Calculated properties

Formula & Symmetry & Theory & Result \\
\hline
Y₂NiPt & Pmn2₁, no. 31 & r2SCAN & partial DOS of Y 4d states at EF per eV and Y atom 0.79; partial DOS of Ni 3d states at EF per eV and Ni atom 0.30; partial DOS of Pt 5d states at EF per eV and Pt atom 0.12 \\
ordered SnTe₀.₂S₀.₈ & C2/m, no. 12 & r2SCAN+rVV10 & partial DOS of Sn 5s states at EF per eV and Sn atom 0.001; partial DOS of Sn 5p states at EF per eV and Sn atom 0.004; partial DOS of Te 5s states at EF per eV and Te atom 0.001; partial DOS of Te 5p states at EF per eV and Te atom 0.001; partial DOS of S 3p states at EF per eV and S atom 0.001 \\
ordered BaSn₀.₅Ge₁.₅ & Fmmm, no. 69 & r2SCAN & partial DOS of Ba 5d states at EF per eV and Ba atom 0.37; partial DOS of Sn 5s states at EF per eV and Sn atom 0.077; partial DOS of Sn 5p states at EF per eV and Sn atom 0.36; partial DOS of Ge 4s states at EF per eV and Ge atom 0.093; partial DOS of Ge 4p states at EF per eV and Ge atom 0.35 \\
SrIrAl₆ & P4/mmm, no. 123 & r2SCAN & partial DOS of Sr 4d states at EF per eV and Sr atom 0.32; partial DOS of Ir 5d states at EF per eV and Ir atom 0.28; partial DOS of Al 3p states at EF per eV and Al atom 0.28 \\
Sr₂Ca₅Sn₃N₂ & Cmmm, no. 65 & r2SCAN & partial DOS of Sr 4d states at EF per eV and Sr atom 0.073; partial DOS of Ca 3d states at EF per eV and Ca atom 0.073; partial DOS of Sn 5s states at EF per eV and Sn atom 0.045; partial DOS of Sn 5p states at EF per eV and Sn atom 0.30; partial DOS of N 2p states at EF per eV and N atom 0.034 \\
Y₂IrPd₃In₂ & P3m1, no. 156 & r2SCAN & partial DOS of Y 4d states at EF per eV and Y atom 0.68; partial DOS of Ir 5d states at EF per eV and Ir atom 0.46; partial DOS of Pd 4d states at EF per eV and Pd atom 0.16; partial DOS of In 5s states at EF per eV and In atom 0.055; partial DOS of In 5p states at EF per eV and In atom 0.61 \\
Ti₅InGa₂ & I4/mcm, no. 140 & r2SCAN & partial DOS of Ti 3d states at EF per eV and Ti atom 0.73; partial DOS of In 5s states at EF per eV and In atom 0.005; partial DOS of In 5p states at EF per eV and In atom 0.13; partial DOS of Ga 4s states at EF per eV and Ga atom 0.008; partial DOS of Ga 4p states at EF per eV and Ga atom 0.13 \\
AgPdF₅ & Immm, no. 71 & r2SCAN & partial DOS of Ag 4d states at EF per eV and Ag atom 0.74; partial DOS of Pd 4d states at EF per eV and Pd atom 0.43; partial DOS of F 2p states at EF per eV and F atom 0.096 \\
Sc₄RuRh₃ & I4/mmm, no. 139 & r2SCAN & partial DOS of Sc 3d states at EF per eV and Sc atom 0.25; partial DOS of Ru 4d states at EF per eV and Ru atom 0.17; partial DOS of Rh 4d states at EF per eV and Rh atom 0.13 \\
NiCu & Pnma & r2SCAN & partial DOS of Ni 3d states at EF per eV and Ni atom 1.20; partial DOS of Cu 3d states at EF per eV and Cu atom 0.16 \\
BaPt5Si3 & Cmcm & r2SCAN & partial DOS of Ba 5d states at EF per eV and Ba atom 0.32; partial DOS of Pt 5d states at EF per eV and Pt atom 0.27; partial DOS of Si 3p states at EF per eV and Si atom 0.31 \\
YZr & Pbcm & r2SCAN & partial DOS of Y 4d states at EF per eV and Y atom 0.75; partial DOS of Zr 4d states at EF per eV and Zr atom 0.77 \\
CaLa₂Pd₄Sb₃ & P-4m2, no. 115 & r2SCAN & partial DOS of Ca 3d states at EF per eV and Ca atom 0.22; partial DOS of La 5d states at EF per eV and La atom 0.52; partial DOS of La 4f states at EF per eV and La atom 0.069; partial DOS of Pd 4d states at EF per eV and Pd atom 0.17; partial DOS of Sb 5s states at EF per eV and Sb atom 0.015; partial DOS of Sb 5p states at EF per eV and Sb atom 0.27 \\
Sr₂IrAu₃Ge₄ & P-4m2, no. 115 & r2SCAN & partial DOS of Sr 4d states at EF per eV and Sr atom 0.37; partial DOS of Ir 5d states at EF per eV and Ir atom 1.21; partial DOS of Au 5d states at EF per eV and Au atom 0.13; partial DOS of Ge 4s states at EF per eV and Ge atom 0.073; partial DOS of Ge 4p states at EF per eV and Ge atom 0.43 \\
SrIrGaSn & R3m, no. 160 & r2SCAN & partial DOS of Sr 4d states at EF per eV and Sr atom 0.54; partial DOS of Ir 5d states at EF per eV and Ir atom 0.60; partial DOS of Ga 4s states at EF per eV and Ga atom 0.064; partial DOS of Ga 4p states at EF per eV and Ga atom 0.48; partial DOS of Sn 5s states at EF per eV and Sn atom 0.022; partial DOS of Sn 5p states at EF per eV and Sn atom 0.62 \\
CaGe & Cmcm, no. 63 & r2SCAN & partial DOS of Ca 3d states at EF per eV and Ca atom 0.36; partial DOS of Ge 4s states at EF per eV and Ge atom 0.030; partial DOS of Ge 4p states at EF per eV and Ge atom 0.22 \\
Ti₂FeNiPd₂Al₂ & P-4m2, no. 115 & r2SCAN & partial DOS of Ti 3d states at EF per eV and Ti atom 0.86; partial DOS of Fe 3d states at EF per eV and Fe atom 0.48; partial DOS of Ni 3d states at EF per eV and Ni atom 0.61; partial DOS of Pd 4d states at EF per eV and Pd atom 0.29; partial DOS of Al 3p states at EF per eV and Al atom 0.29 \\
Ba₂CaReO₆ & Fm-3m, no. 225 & r2SCAN & partial DOS of Ba 5d states at EF per eV and Ba atom 0.094; partial DOS of Ca 3d states at EF per eV and Ca atom 0.10; partial DOS of Re 5d states at EF per eV and Re atom 1.91; partial DOS of O 2p states at EF per eV and O atom 0.19 \\
Y₂Pd₃GaAl₄ & P-4m2, no. 115 & r2SCAN & partial DOS of Y 4d states at EF per eV and Y atom 0.97; partial DOS of Pd 4d states at EF per eV and Pd atom 0.23; partial DOS of Ga 4s states at EF per eV and Ga atom 0.022; partial DOS of Ga 4p states at EF per eV and Ga atom 0.24; partial DOS of Al 3p states at EF per eV and Al atom 0.53 \\
CaYPt₄In₂ & P-6m2, no. 187 & r2SCAN & partial DOS of Ca 3d states at EF per eV and Ca atom 0.24; partial DOS of Y 4d states at EF per eV and Y atom 0.43; partial DOS of Pt 5d states at EF per eV and Pt atom 0.18; partial DOS of In 5s states at EF per eV and In atom 0.066; partial DOS of In 5p states at EF per eV and In atom 0.45 \\
Zr3Nb2Sn3 & P63/mcm & r2SCAN & partial DOS of Zr 4d states at EF per eV and Zr atom 0.93; partial DOS of Nb 4d states at EF per eV and Nb atom 1.00; partial DOS of Sn 5s states at EF per eV and Sn atom 0.015; partial DOS of Sn 5p states at EF per eV and Sn atom 0.061 \\
CuSe & Cmcm, no. 63 & r2SCAN & partial DOS of Cu 3d states at EF per eV and Cu atom 0.24; partial DOS of Se 4p states at EF per eV and Se atom 0.33 \\
Fe₄AlGe & C2/m, no. 12 & r2SCAN & partial DOS of Fe 3d states at EF per eV and Fe atom 0.46; partial DOS of Al 3p states at EF per eV and Al atom 0.19; partial DOS of Ge 4s states at EF per eV and Ge atom 0.029; partial DOS of Ge 4p states at EF per eV and Ge atom 0.20 \\
MnMo₆Te₆ & C2/m, no. 12 & r2SCAN+rVV10 & partial DOS of Mn 3d states at EF per eV and Mn atom 0.18; partial DOS of Mo 4d states at EF per eV and Mo atom 0.17; partial DOS of Te 5s states at EF per eV and Te atom 0.001; partial DOS of Te 5p states at EF per eV and Te atom 0.038 \\
Ca₈Au₂Ga & Cm, no. 8 & r2SCAN & partial DOS of Ca 3d states at EF per eV and Ca atom 0.44; partial DOS of Au 5d states at EF per eV and Au atom 0.026; partial DOS of Ga 4s states at EF per eV and Ga atom 0.017; partial DOS of Ga 4p states at EF per eV and Ga atom 0.73 \\
La₄GaTeSe₂ & P2/m, no. 10 & r2SCAN+rVV10 & partial DOS of Se 4p states at EF per eV and Se atom 0.071 \\
La2Pt2Cu & Immm & r2SCAN & partial DOS of La 5d states at EF per eV and La atom 1.02; partial DOS of La 4f states at EF per eV and La atom 0.095; partial DOS of Pt 5d states at EF per eV and Pt atom 0.19; partial DOS of Cu 3d states at EF per eV and Cu atom 0.13 \\
Ta₂RhSi₂ & C2/m, no. 12 & r2SCAN & partial DOS of Ta 5d states at EF per eV and Ta atom 0.50; partial DOS of Rh 4d states at EF per eV and Rh atom 0.30; partial DOS of Si 3p states at EF per eV and Si atom 0.072 \\
YRe2 & P63/mmc & r2SCAN & partial DOS of Y 4d states at EF per eV and Y atom 0.36; partial DOS of Re 5d states at EF per eV and Re atom 0.76 \\
Ca₂Pd₆P & R-3m, no. 166 & r2SCAN & partial DOS of Ca 3d states at EF per eV and Ca atom 0.080; partial DOS of Pd 4d states at EF per eV and Pd atom 0.20; partial DOS of P 3p states at EF per eV and P atom 0.47 \\
Tb₄PtGa₁₂ & Im-3m, no. 229 & r2SCAN & partial DOS of Tb 5d states at EF per eV and Tb atom 0.24; partial DOS of Pt 5d states at EF per eV and Pt atom 0.094; partial DOS of Ga 4s states at EF per eV and Ga atom 0.051; partial DOS of Ga 4p states at EF per eV and Ga atom 0.12 \\
YZr3Co8 & R3m & r2SCAN & partial DOS of Y 4d states at EF per eV and Y atom 0.31; partial DOS of Zr 4d states at EF per eV and Zr atom 0.51; partial DOS of Co 3d states at EF per eV and Co atom 0.46 \\